Simulation summary

Calculations on cesium rubidium potassium bromide (Cs₄RbK₃Br₈) (space group R-3m, no. 166) with r2SCAN+rVV10 shifted to the HSE06 gap yield an E<sub>onset</sub> (direct absorption, α = 1/μm) of 5.55 eV, a calculated onset–gap separation (E<sub>onset</sub> − E<sub>gap</sub>) of 0.02 eV, an E<sub>onset</sub> (direct absorption, α = 10/μm) of 6.30 eV, a direct contribution to the absorption coefficient at 589 nm of 0.00 per μm and an ideal solar conversion efficiency of a 0.5 micron thick PV cell without phonon-assisted absorption of 0.0 %.
With r2SCAN shifted to the HSE06 gap, we obtain for Na<sub>3</sub>Y<sub>2</sub>(BO<sub>3</sub>)<sub>3</sub> (space group Amm2, #38) an E<sub>onset</sub> (direct absorption, α = 1/μm) of 6.36 eV, a calculated onset–gap separation (E<sub>onset</sub> − E<sub>gap</sub>) of 0.70 eV, an E<sub>onset</sub> (direct absorption, α = 10/μm) of 7.35 eV, a direct contribution to the absorption coefficient at 589 nm of 0.00 per μm and an ideal solar conversion efficiency of a 0.5 micron thick PV cell without phonon-assisted absorption of 0.0 %.